Computed values

| formula | space group | method | result |
|---|---|---|---|
| NaAlS2 | R-3m | GGA-PBEsol | unit-cell volume (hexagonal axes) 254.3 Å³; number of atoms in the cell 12 |
| LiPt7 | Fm-3m | GGA-PBE | unit-cell volume 483.5 Å³; number of formula units Z 4; volume per atom 15.11 Å³ |
| KLaSe2 | R-3m, No. 166 | GGA-PBEsol | unit-cell volume (hexagonal axes, Z = 3) 376.3 Å³ |
| ZrNi2Ge2 | I4/mmm, No. 139 | r²SCAN | unit-cell volume 146.5 Å³; number of atoms in the cell 10 |
| MgAlBF8 | Cm, No. 8 | r²SCAN+D3(BJ) | unit-cell volume 275.7 Å³; number of formula units Z 2; volume per atom 12.53 Å³ |
| LiSbO2 | C2/c | optB86b-vdW | unit-cell volume (Z = 4) 243.4 Å³ |
| PtCuSi | F-43m, No. 216 | r²SCAN | unit-cell volume (Z = 4) 175.3 Å³ |
| In3Al2Sb2As3 | R3m, No. 160 | OFR2 | unit-cell volume (hexagonal axes, 30 atoms) 851.3 Å³ |
| UPTe | I4/mmm, No. 139 | GGA-PBEsol | unit-cell volume (12 atoms) 265.8 Å³; volume per atom 22.15 Å³ |
| Al4SnO7 | Pmn21, No. 31 | r²SCAN | unit-cell volume 325.0 Å³; number of atoms in the cell 24 |
| Fe2AsCl | R3m, No. 160 | GGA-PBEsol | unit-cell volume (hexagonal axes, 12 atoms) 179.0 Å³ |
| SrPbSn2O6 | I-42m, No. 121 | HSE | unit-cell volume 266.6 Å³; number of formula units Z 2 |
| full-Heusler NbFe2Al | Fm-3m, No. 225 | PET-OMat-S (machine-learned potential) | unit-cell volume (16 atoms) 207.3 Å³; volume per atom 12.96 Å³ |
| thallium(I) molybdate | C2, No. 5 | r²SCAN | unit-cell volume 546.3 Å³; number of atoms in the cell 28 |
| Ni3B | R-3c | GGA-PBE | unit-cell volume (hexagonal axes, 24 atoms) 243.4 Å³; volume per atom 10.14 Å³ |
| B4Ge | R-3m | MACE-MPA-0 (machine-learned potential) | unit-cell volume (hexagonal axes, 45 atoms) 430.6 Å³ |